Calculated properties

Compound & Symmetry & Case & Theory & Remark & Result \\
\hline
KTl3Se2 & C2/m & - & an independent-particle absorption spectrum (r2SCAN, shifted to HSE06's gap) & - & calculated energy of the absorption threshold above the fundamental gap 0.83 eV; Δn(589 nm) 0.660; real refractive index (589 nm) 3.53 \\
LuSb2O4I & P4/mmm & - & DFT-r2SCAN & - & electron effective mass m* 0.22 m₀ \\
rhombohedral aluminum fluoride (10-14)/cubic FeCo (110) interface & - & - & r2SCAN+rVV10 & an idealized interface; this method failed its lab check & clamped-ion interfacial 1/C -1.0 m²/F; clamped-ion EOT penalty -0.3 Å \\
TaIrAl & P-62m & - & DFT-r2SCAN & - & bandgap calculated with spin–orbit coupling (SOC) 0.00 eV \\
LaMgAu2Ga2 & P-3m1 & - & DFT-r2SCAN & - & shear modulus G 39.4 GPa; Young's modulus (Y) 103 GPa; transverse contraction ratio 0.31; crystal density 9.29 g/cm³; bulk modulus (K) 87.2 GPa; AU 0.37 \\
AgInTe2 & P-4m2 & - & r2SCAN+rVV10 & - & VB1–VB2 splitting 0.00 eV \\
GeTe2F12 & Pnnm & at 300 K & r2SCAN+rVV10 & - & lattice thermal conductivity κL 0.71 W/m-K; lattice thermal conductivity without isotope scattering 0.71 W/m-K; phonon thermal conductivity κph in grains of size 100 nm 0.68 W/m-K; lattice component of thermal diffusivity 0.32 mm²/s; isochoric heat capacity Cv 2.19 MJ/(m³ K); heat-capacity-weighted anharmonic linewidth-to-frequency ratio in percent 7.1 \\
In5N4 & R-3m & at the lattice parameters of Sc5N4 & r2SCAN+D3(BJ) & - & electronic DOS in a window of about ±0.2 eV centered on the Fermi energy 0.062 states/eV per atom \\
CaZrGeO5 & P-1 & point defect Al_Zr, 1a site at (0, 0, 0) & DFT-HSE06 & - & acceptor ionization energy (-1/0) 1.48 eV; E_CBM - E(-1/0) 4.19 eV \\
CuMgScS3 & P2_1/m & - & DFT-r2SCAN & - & linear pressure coefficient of Eg -11.4 meV/GPa; calculated band-gap deformation potential dE_g/d ln V 0.82 eV; calculated direct band gap deformation potential ∂Eg,dir/∂ln V 0.77 eV; bulk modulus (K) 71.8 GPa \\
TlPrMo2O8 & Pbcn & - & DFT-r2SCAN & - & mean atomic volume 17 Å^3/atom \\
Sc3AsTe3 & P2_1/m & - & DFT-HSE06 & - & crystal density 5.22 g/cm³; energy above the lowest-energy combination of other phases 54 meV/atom \\